Calculated properties

Within r2SCAN, RbYSiS₄ (P2₁) is found to have a volume of the unit cell (Z = 2) of 363.0 Å³.
Cu3Ni3Sn2 (Fmmm) was studied in LDA, where its cell volume V (Z = 4) equals 404.2 Å³ and its volume per atom equals 12.63 Å³.
CrI2 (Cmc21) was studied in PET-OMat-S+D3(BJ) (machine-learned potential), where its volume of the conventional unit cell equals 381.9 Å³, its number of formula units Z equals 4 and its volume per atom equals 31.82 Å³.
Within B1WC, Cs₂LiYI₆ (Fm3̄m) is found to have a cell volume of 1639 Å³ and a number of atoms in the cell of 40.